r2SCAN meta-GGA run on SrAg2Ga6 [Immm] finished: states at the Fermi level = 0.32 per eV per atom
r2SCAN meta-GGA run on La1 S6 Y4 [Cmcm] finished: states at the Fermi level = 0.31 per eV per atom
r2SCAN meta-GGA run on ordered TiIrGa0.5Al0.5 [P-6m2] finished: states at the Fermi level = 0.40 per eV per atom
r2SCAN meta-GGA run on Li3Cd2RhO6 [C2/m] finished: states at the Fermi level = 0.21 per eV per atom
r2SCAN meta-GGA run on Mg1 Pt1 Sc2 [P4/mmm] finished: states at the Fermi level = 0.54 per eV per atom
r2SCAN meta-GGA run on Al1 Ru2 Y2 [Immm] finished: states at the Fermi level = 0.68 per eV per atom
r2SCAN meta-GGA run on Ge1 N2 Zr4 [Cmcm] finished: states at the Fermi level = 0.40 per eV per atom
r2SCAN meta-GGA run on Fe8 Si1 [I4/mmm] finished: states at the Fermi level = 0.58 per eV per atom
r2SCAN meta-GGA run on TiPd6Hg [P4/mmm] finished: states at the Fermi level = 0.70 per eV per atom
r2SCAN meta-GGA run on D019 Fe3Sn [P63/mmc] finished: states at the Fermi level = 0.56 per eV per atom
r2SCAN meta-GGA run on La1 Mg5 Sn2 [Immm] finished: states at the Fermi level = 0.38 per eV per atom
r2SCAN meta-GGA run on ordered Sr0.5Ca0.5Au [Amm2] finished: states at the Fermi level = 0.63 per eV per atom
r2SCAN meta-GGA run on Co1 Fe1 Ge2 La1 [I-4m2] finished: states at the Fermi level = 0.51 per eV per atom
r2SCAN meta-GGA run on Ca3 Cu4 Ga4 [I-43m] finished: states at the Fermi level = 0.48 per eV per atom
r2SCAN meta-GGA run on W3CrP8 [Cm] finished: states at the Fermi level = 0.18 per eV per atom
r2SCAN meta-GGA run on HoNi2B2 [C2/c] finished: states at the Fermi level = 0.44 per eV per atom
r2SCAN meta-GGA run on Ir1 Ni3 Rh4 [C2/m] finished: states at the Fermi level = 1.11 per eV per atom
r2SCAN meta-GGA run on As4 La2 Mn1 Pd3 [P-4m2] finished: states at the Fermi level = 0.37 per eV per atom
r2SCAN meta-GGA run on Au1 Ca1 Pt1 Sr1 [Amm2] finished: states at the Fermi level = 0.37 per eV per atom
r2SCAN meta-GGA run on ordered W0.5Mo0.5Cr2 [F-43m] finished: states at the Fermi level = 1.35 per eV per atom
r2SCAN meta-GGA run on Al5 La1 Rh1 [P4/mmm] finished: states at the Fermi level = 0.25 per eV per atom
r2SCAN meta-GGA run on Ba3 Cu6 Ga5 [Immm] finished: states at the Fermi level = 0.56 per eV per atom
r2SCAN meta-GGA run on HfAu8 [I4/mmm] finished: states at the Fermi level = 0.40 per eV per atom
r²SCAN+rVV10 run on CsBeP [P4/nmm] finished: states at the Fermi level = 0.33 per eV per atom